First-principles data

- F5 Mg1 Tl1 (C2/c): DFT-r2SCAN mean electron effective mass 0.64 electron masses
- In9 Ni2 Rb1 (P6/mmm): DFT-r2SCAN density 7.07 g/cm³, energy above competing phases 5 meV/atom, cohesive energy 2.83 eV/atom, states at Fermi level 0.28 per eV per atom